Simulation summary

CHf$_2$N$_3$Ta$_2$ in No. 156; DFT (r2SCAN); volume of the unit cell 89.83 Å³; number of atoms in the cell 8; volume per atom 11.23 Å³
silver indium ditelluride in No. 121; DFT (PBEsol); volume of the unit cell 526.7 Å³; number of formula units Z 4; volume per atom 32.92 Å³
Cr$_3$LiMnS$_6$ in No. 5; DFT (r2SCAN); volume of the unit cell (Z = 2) 377.5 Å³
AgIn in No. 156; DFT (PBEsol); volume of the unit cell (Z = 2) 81.06 Å³; volume per atom 20.27 Å³
K$_2$Mo$_3$S$_{13}$ in No. 8; DFT (r2SCAN); volume of the unit cell 943.2 Å³; number of formula units Z 2
AlGaN$_3$Sc in No. 156; MACE-MPA-0+D3(BJ) (machine-learned potential); volume of the unit cell (Z = 1) 71.97 Å³; volume per atom 12.00 Å³
FNaO$_4$SZn in No. 15; hybrid DFT (HSE06); volume of the unit cell (32 atoms) 378.9 Å³
AsCaISr in No. 160; PET-OMAD-S (machine-learned potential); volume of the unit cell (hexagonal axes, Z = 3) 386.2 Å³
Cu$_3$SbSe$_4$ in No. 121; DFT (r2SCAN); volume of the unit cell 362.2 Å³; number of formula units Z 2; volume per atom 22.63 Å³
Heusler Ni$_2$SnTi; r²SCAN+rVV10; volume of the unit cell 221.1 Å³; number of formula units Z 4
Lu2MnNi2 in Immm; DFT (r2SCAN); volume of the unit cell 176.9 Å³; number of formula units Z 2
ordered GaP$_{0.75}$As$_{0.25}$ in No. 25; SevenNet-l3i5 (machine-learned potential); volume of the unit cell (8 atoms) 171.6 Å³
MnFeGe2 in P4/mmm; OFR2 (remark: doubtful); volume of the unit cell 48.80 Å³; number of atoms in the cell 4
ordered BaSi$_{0.5}$Ge$_{0.5}$ in No. 38; DFT (r2SCAN); volume of the unit cell (8 atoms) 258.6 Å³; volume per atom 32.33 Å³
AgRu$_3$Ti$_8$ in No. 123; hybrid DFT (HSE06); volume of the unit cell 187.6 Å³; number of formula units Z 1; volume per atom 15.63 Å³
BaRu3O6 in Cmcm; DFT (r2SCAN); volume of the unit cell (Z = 4) 576.8 Å³
Mo$_2$Se$_8$TiW in No. 25; rev-vdW-DF2; volume of the unit cell (12 atoms) 248.8 Å³; volume per atom 20.73 Å³
AgF$_6$FeRb$_2$ in No. 225; r²SCAN+U; volume of the unit cell 650.4 Å³; number of formula units Z 4
AlBNP in P-6m2; PBE+D3; volume of the unit cell 59.59 Å³; number of formula units Z 1
distrontium divanadate in No. 12; CHGNet 0.3.0 (machine-learned potential); volume of the unit cell (22 atoms) 380.7 Å³
PbAs2O6 in P-31m; MACE-MPA-0 (machine-learned potential); volume of the unit cell 120.0 Å³; number of atoms in the cell 9; volume per atom 13.33 Å³
NbVF6 in P63/mmc; r²SCAN+U; volume of the unit cell 263.2 Å³; number of formula units Z 2
ordered Sn$_{0.375}$Si$_{0.125}$Ge$_{0.5}$ in No. 42; DFT-LDA; volume of the unit cell (32 atoms) 814.0 Å³; volume per atom 25.44 Å³
AgBaMg in No. 129; WC; volume of the unit cell (6 atoms) 177.2 Å³; volume per atom 29.54 Å³
IrO$_4$Ta in No. 14; r²SCAN+D3(BJ)-ATM; volume of the unit cell (Z = 2) 122.6 Å³
BiZnCsBr6 in P312; r²SCAN+D3(BJ); volume of the unit cell 350.1 Å³; number of atoms in the cell 9
Ba$_2$Ga$_6$GeSi in No. 38; DFT (r2SCAN); volume of the unit cell 445.4 Å³; number of formula units Z 2
NaCl-type zirconium monoarsenide; r²SCAN+rVV10; volume of the unit cell 161.3 Å³; number of formula units Z 4; volume per atom 20.16 Å³
Lu$_2$Ni$_{17}$ in No. 194; DFT (r2SCAN); volume of the unit cell (Z = 2) 456.8 Å³
Mg3FeCr8O16 in Cm; PBE+U; volume of the unit cell (Z = 2) 611.5 Å³
Al$_2$CuNi in No. 44; PET-OMat-S (machine-learned potential); volume of the unit cell (Z = 2) 103.9 Å³
NbMo in Cmmm; PW91; volume of the unit cell (4 atoms) 67.80 Å³